Cd4As2Br3 [Pa-3]; vdW-DF-cx; unit cell volume: 2001 Å³; number of atoms in the cell: 72
CaYLi2Sn2 [P-3m1]; HSE; volume of the conventional unit cell (6 atoms): 146.2 Å³; volume per atom: 24.37 Å³
SnS$_2$ [I$\bar{4}$2d, No. 122]; MACE-MPA-0 (machine-learned potential); unit cell volume (12 atoms): 356.8 Å³
In$_2$SeS [R3m, No. 160]; rev-vdW-DF2; volume of the conventional unit cell (hexagonal axes): 337.9 Å³; number of atoms in the cell: 12
InAgTe$_2$ [P4/mmm, No. 123]; GGA-PBE; cell volume V (Z = 1): 111.4 Å³
YTiHfIr2 [I-4m2]; r²SCAN; unit-cell volume: 204.6 Å³; number of formula units Z: 2; volume per atom: 20.46 Å³
Ti4C3N [Pm-3m]; GGA-PBE; unit cell volume (Z = 1): 80.10 Å³; volume per atom: 10.01 Å³
SrH$_2$S$_2$ [P$\bar{3}$m1, No. 164]; PET-MAD-S 1.6+D3(BJ) (machine-learned potential); volume of the unit cell: 108.6 Å³; number of atoms in the cell: 5; volume per atom: 21.72 Å³
NbLaBa$_2$O$_6$ [C2/m, No. 12]; GGA-PBEsol; cell volume V: 316.3 Å³; number of formula units Z: 2
Zn$_2$FeAs$_2$O$_8$ [P2$_1$/c, No. 14]; PBE+U; volume of the unit cell: 366.1 Å³; number of atoms in the cell: 26; volume per atom: 14.08 Å³
PdTiZr [P4/nmm, No. 129]; r²SCAN-L; unit-cell volume: 108.8 Å³; number of atoms in the cell: 6
Y$_2$PoO$_2$ [I4/mmm, No. 139]; HSE; cell volume (Z = 2): 197.4 Å³; volume per atom: 19.74 Å³
InAuTe$_2$ [P3m1, No. 156]; MACE-MPA-0 (machine-learned potential); unit cell volume: 143.8 Å³; number of atoms in the cell: 4
rock-salt GaN [Fm$\bar{3}$m, No. 225]; LDA; unit-cell volume: 73.00 Å³; number of atoms in the cell: 8; volume per atom: 9.125 Å³
Mn$_2$BaPAs [I4mm, No. 107]; HSE (remark: doubtful: it relaxed to a cell whose proportions differ from the given one's by over 8%); unit-cell volume: 241.7 Å³; number of formula units Z: 2
SnGe2O6 [C2/c]; r²SCAN; unit cell volume: 478.4 Å³; number of atoms in the cell: 36
Cu15ZnAl4 [P4/mmm]; r²SCAN; conventional cell volume: 240.8 Å³; number of formula units Z: 1
Ga$_2$CuAuO$_4$ [P$\bar{6}$m2, No. 187]; GGA-PBEsol; unit cell volume (8 atoms): 91.72 Å³; volume per atom: 11.46 Å³
Na2CoO3 [Cmcm]; r²SCAN; unit cell volume: 340.6 Å³; number of formula units Z: 4; volume per atom: 14.19 Å³
GaLaSr$_2$O [P4/mmm, No. 123]; r²SCAN+rVV10; cell volume V (5 atoms): 128.6 Å³; volume per atom: 25.71 Å³
NiCrC [Pmc2$_1$, No. 26]; r²SCAN; unit cell volume: 57.12 Å³; number of formula units Z: 2
Zn$_7$Pt$_4$La$_3$ [C2/m, No. 12]; r²SCAN; cell volume (Z = 2): 536.2 Å³
MgCo4P12O36 [P1]; r²SCAN+U; volume of the conventional unit cell: 613.2 Å³; number of formula units Z: 1
Ge4TeSe3 [Pmn21]; r²SCAN+rVV10; cell volume: 386.7 Å³; number of atoms in the cell: 16